r2SCAN+rVV10 run on SrMg2BiSb in P3m1, at 300 K finished: frequency below which phonons contribute 50% of κL in 100 nm grains = 53 cm-1, frequency below which phonons contribute 90% of κL in 100 nm grains = 94 cm-1
optB88-vdW run on FeGa2S4 in P-42m (remark: not the ground state) finished: net magnetization = 0.6 μB/atom
r²SCAN run on TlPd2Se3 in P-3m1, trigonal, V_Se[0] defect, Se-rich finished: E_f (unrelaxed) = 2.14 eV, change in total magnetization = 0.0 Bohr magnetons
r²SCAN run on Hf3Cu4Ge2 in P-62m, hexagonal finished: B0 = 155 GPa
r2SCAN+rVV10 run on P63mc MoN(10-10) on I4/mmm Ba2ZnN2(001) finished: shortest interatomic distance across the interface = 1.93 Å
DFT-LDA run on Sr3Zn2Sn4, (110) film, about 9 Å thick (on the ordered crystal's own axes), with Pb for the outermost Sn finished: calculated bandgap = 0.0 eV
r²SCAN run on PdRhVS4 in Imma, orthorhombic finished: principal component of the electric field gradient at the rhodium site = -2.49 ×10²¹ V/m², asymmetry parameter η of the Rh EFG tensor = 0.59, principal component of the electric field gradient at the vanadium site = -2.94 ×10²¹ V/m², asymmetry parameter η of the V EFG tensor = 0.94, V NQCC (absolute value) = 3.69 MHz, highest V NQR frequency = 0.716 MHz
r2SCAN+U run on Fe2VO3(PO4) in Cm, monoclinic finished: convex hull distance ΔE_hull = 20 meV atom⁻¹, volumetric mass density = 3.97 g/cm^3
r2SCAN+rVV10 with HSE06 band edges run on Ba2P2S6 in P21/c, monoclinic, V_P defect finished: (+1/−1) charge transition level above the VBM = 2.25 eV, (+1/−1) charge transition level below the CBM = 2.05 eV
r2SCAN+rVV10 run on BaTeSe2 in Pm, monoclinic (remark: has imaginary modes; without LO-TO splitting) finished: highest-frequency Γ mode without LO–TO splitting = 159 cm-1
r2SCAN+rVV10 run on CsF(100)/Pb2ZrTiO6(110) [perovskite (100)] finished: ideal work of separation (W_sep) = 1.58 J/m², shortest interatomic distance across the interface = 2.08 Å, interfacial dipole energy = -2.06 eV
revPBE run on PrNi5 in P6/mmm, hexagonal finished: longitudinal sound speed cl = 5.05 km s⁻¹, transverse speed of sound = 2.70 km s⁻¹, TD = 366 K [measured: Debye temperature = 230 K (hexagonal)]
r2SCAN+U run on SrMn2(P2O7)2 in P-1, triclinic finished: elastic constant C11 = 149 GPa, elastic constant C12 = 48.6 GPa, elastic constant C13 = 47.2 GPa, elastic constant C22 = 177 GPa, elastic constant C23 = 46.6 GPa, elastic constant C33 = 109 GPa
r²SCAN run on LiMn3AlO8 in R-3m, rhombohedral, (01-15) face (remark: perhaps lowered by a distortion) finished: surface energy σ = 1.5 J/m²
HSE06 with r2SCAN's spin-orbit shift run on WS2 on BiClTe finished: calculated energy gap of BiClTe = 1.54 eV, calculated energy gap of WS2 = 2.04 eV
PBEsol+DMFT run on Fe2C in I4/mcm, tetragonal finished: maximum dynamically screened moment of a d shell in the paramagnetic state = 0.796 Bohr magnetons, maximum instantaneous local moment of a d shell = 1.918 Bohr magnetons, ratio of the quasiparticle effective mass to the band mass = 2.126
r²SCAN run on YScPt4Al2 in P-6m2 finished: principal component of the electric field gradient at the yttrium site = -5.37 ×10²¹ V/m², asymmetry parameter η of the Y EFG tensor = 0.00, principal component of the electric field gradient at the scandium site = -2.08 ×10²¹ V/m², asymmetry parameter η of the Sc EFG tensor = 0.00, Sc NQCC (absolute value) = 11.1 MHz, highest Sc NQR frequency = 2.37 MHz
r2SCAN+rVV10 with HSE06 band edges run on Co2MnGe(110)/SiSe2(010) (remark: this method failed a lab check: a barrier's change between two metals on one substrate) finished: electron barrier height = 0.81 eV, hole barrier height = 1.84 eV
r²SCAN run on ScNi9Sb2 in P4/mmm, tetragonal finished: calculated bandgap = 0.0 eV
r²SCAN run on Ga3Sn5 in Cmmm finished: imaginary dielectric function ε2 (interband only) at 3 eV = 7.9, imaginary dielectric function ε2 (interband only) at 5 eV = 1.5
r²SCAN run on Fe3Co4Pt3 in P3m1, trigonal finished: formation energy = 0.0 eV atom⁻¹
r²SCAN run on Ti3Ni12Sb in P4/mmm, tetragonal finished: DOS at the Fermi level (SOC included) = 0.39 per eV per atom
r2SCAN+rVV10 run on Ag7Te3Se in Cm, monoclinic finished: average Bader charge of Ag = 0.20 e, average Bader charge of Te = -0.27 e, average Bader charge of Se = -0.60 e
r2SCAN+rVV10 run on La4SiBiTe2 in P2/m finished: shear modulus G = 32.4 GPa, E = 81.9 GPa, negative ratio of transverse to axial strain = 0.26, volumetric mass density = 6.44 g/cm^3, bulk modulus under hydrostatic loading = 57.5 GPa, AU = 1.7